formula & space group & theory & result \\
\hline
CuNbOCl4 & P1 & r2SCAN+rVV10 & cell volume V (7 atoms) 148.8 Å³; volume per atom 21.25 Å³ \\
Mg7CdO8 & R-3m & MACE-MPA-0 (machine-learned potential) & cell volume V (hexagonal axes) 486.0 Å³; number of formula units Z 3; volume per atom 10.12 Å³ \\